DFT results

orthorhombic YNiGe2 (space group Cmcm) by HSE03 -> density of states within about 0.2 eV of the Fermi energy 0.333 states/eV per atom
tetragonal Hf4RhIn (space group P4/mmm) by DFT-PBEsol -> density of states within about 0.2 eV of the Fermi energy 0.691 states/eV per atom, G_VRH 52.68 GPa, modulus of elasticity (Hill average) 138.8 GPa, elastic constant C11 202.3 GPa, elastic constant C12 93.42 GPa, elastic constant C13 109.8 GPa
orthorhombic WMo3N4 (space group Cmm2) by PBEsol+SOC -> density of states within about 0.2 eV of the Fermi energy 0.538 states/eV per atom
orthorhombic Ti2CoNiSi2 (space group Pmc2_1), (010) face, 13.8 Å thick film by r2SCAN+rVV10 -> density of states within about 0.2 eV of the Fermi energy 0.727 states/eV per atom
trigonal SnGe6C (space group P3m1), under uniaxial strain of +0.75% in the [0001] direction by DFT-PBEsol -> density of states within about 0.2 eV of the Fermi energy 0.255 states/eV per atom, total energy per atom referenced to zero strain 0.601 meV/atom, longitudinal stress in uniaxial tension (+) or compression (−) 1.122 GPa
rhombohedral CaYIrRh3 (space group R3m) by vdW-DF-cx -> density of states within about 0.2 eV of the Fermi energy 0.838 states/eV per atom
trigonal Pt2NiSi2 (space group P3m1) by DFT-PBEsol -> density of states within about 0.2 eV of the Fermi energy 0.679 states/eV per atom
monoclinic ZrSnSe4 (space group P2/m) by DFT (LDA) -> density of states within about 0.2 eV of the Fermi energy 0.292 states/eV per atom
MgNi2In (space group P63/mmc) by WC (remark: doubtful) -> density of states within about 0.2 eV of the Fermi energy 0.611 states/eV per atom
tetragonal Ti3NbCu2 (space group P4/mmm), (100)-plane biaxial strain: +2.4% by OFR2 -> density of states within about 0.2 eV of the Fermi energy 1.408 states/eV per atom
cubic MoMn3Se4 (space group P-43m) by SOGGA (remark: doubtful) -> density of states within about 0.2 eV of the Fermi energy 0.651 states/eV per atom, spin polarization around the Fermi energy 61.03 %, maximum atom-resolved spin moment 3.187 μ_B
hexagonal DyAgPb (space group P6_3mc) by mBEEF -> density of states within about 0.2 eV of the Fermi energy 1.758 states/eV per atom, spin polarization around the Fermi energy -87.36 %, maximum atom-resolved spin moment 4.427 μ_B
cubic Ir3Rh (space group Pm-3m) by DFT-HSE06 -> density of states within about 0.2 eV of the Fermi energy 0.745 states/eV per atom, average v_F 7.498 10⁵ m/s
hexagonal CaHfCu4Al2 (space group P-6m2) by DFT-r2SCAN -> density of states within about 0.2 eV of the Fermi energy 0.433 states/eV per atom
Sc5MnPd4 (space group P4/mmm) by DFT-r2SCAN -> density of states within about 0.2 eV of the Fermi energy 0.762 states/eV per atom, spin polarization around the Fermi energy -19.00 %, G_VRH 41.77 GPa, modulus of elasticity (Hill average) 110.2 GPa, elastic constant C11 159.9 GPa, elastic constant C12 68.57 GPa
cubic ZrRh2Zn (space group Fm-3m) by rMS-RPBEl -> density of states within about 0.2 eV of the Fermi energy 0.194 states/eV per atom, average v_F 4.820 10⁵ m/s
tetragonal LaZr2Ir2 (space group I4/mmm) by vdW-DF2 -> density of states within about 0.2 eV of the Fermi energy 0.838 states/eV per atom
tetragonal Zr4PtCu (space group I422) by DFT-PBEsol -> density of states within about 0.2 eV of the Fermi energy 1.062 states/eV per atom, G_VRH 31.45 GPa, modulus of elasticity (Hill average) 87.62 GPa, elastic constant C11 190.2 GPa, elastic constant C12 124.2 GPa, elastic constant C13 101.5 GPa
cubic NiRhAl2 (space group Fm-3m) by DFT-r2SCAN -> density of states within about 0.2 eV of the Fermi energy 0.597 states/eV per atom, average v_F 4.979 10⁵ m/s, direction-averaged Drude plasma frequency 6.544 eV, product of resistivity and electron mean free path, averaged over directions 7.469 10⁻¹⁶ Ω m²
Hf2InAlC (space group P4/mmm) by DFT-HSE06 -> density of states within about 0.2 eV of the Fermi energy 0.502 states/eV per atom
BaZrN2 (space group R-3m) by BEEF-vdW -> density of states within about 0.2 eV of the Fermi energy 0.136 states/eV per atom
Pt2IrCu3 (space group P4/mmm) by DFT-r2SCAN -> density of states within about 0.2 eV of the Fermi energy 1.149 states/eV per atom, direction-averaged Drude plasma frequency 6.199 eV, intraband plasma frequency ω_p (E ∥ ab) 6.730 eV, intraband plasma energy for polarisation parallel to the c axis 4.971 eV, product of resistivity and electron mean free path, averaged over directions 6.434 10⁻¹⁶ Ω m², basal-plane ρλ 5.425 10⁻¹⁶ Ω m²
hexagonal Pt2PbSi2 (space group P6_3/mmc) by BEEF-vdW -> density of states within about 0.2 eV of the Fermi energy 0.407 states/eV per atom
cubic Pd2AuSn (space group Fm-3m) by DFT-r2SCAN -> density of states within about 0.2 eV of the Fermi energy 0.365 states/eV per atom, average v_F 10.02 10⁵ m/s
Heusler ScPd2Sn (space group Fm-3m) by AM05 -> density of states within about 0.2 eV of the Fermi energy 0.471 states/eV per atom, average v_F 4.971 10⁵ m/s
SrAuAl2Ge (space group I4mm), at 0.5 GPa by DFT-r2SCAN -> density of states within about 0.2 eV of the Fermi energy 0.237 states/eV per atom
monoclinic CoPtIr2Si4 (space group Pm) by vdW-DF-cx -> density of states within about 0.2 eV of the Fermi energy 0.267 states/eV per atom
TaVCrRu (space group P4mm) by AM05+SOC -> density of states within about 0.2 eV of the Fermi energy 0.480 states/eV per atom
rhombohedral Ba2AuCu (space group R3m), under uniaxial strain of +1.2% in the [1-100] direction by r2SCAN+SOC -> density of states within about 0.2 eV of the Fermi energy 0.660 states/eV per atom, average v_F 3.425 10⁵ m/s
tetragonal Zr2Si (space group I4/mcm), under uniaxial strain of +2.4% in the [110] direction by v2-sregTM -> density of states within about 0.2 eV of the Fermi energy 0.492 states/eV per atom
hexagonal MoRh2 (space group P6_3/mmc) by DFT-HSE06 -> density of states within about 0.2 eV of the Fermi energy 0.615 states/eV per atom
tetragonal Y3In2Al (space group P4/mmm) by r2SCAN+SOC -> density of states within about 0.2 eV of the Fermi energy 0.579 states/eV per atom